Simulation summary

1. Ru3Pt (Imm2, no. 44): SevenNet-0 (machine-learned potential) unit-cell volume 115.4 Å³, number of atoms in the cell 8, volume per atom 14.43 Å³
2. TaNi3 (Pm-3m, no. 221): PBEsol unit-cell volume (4 atoms) 48.06 Å³
3. RbAlSe2 (I-42d, no. 122): r2SCAN+rVV10 unit-cell volume (Z = 4) 470.6 Å³
4. Fe5MnO8 (F-43m): SevenNet-l3i5 (machine-learned potential) unit-cell volume (56 atoms) 645.2 Å³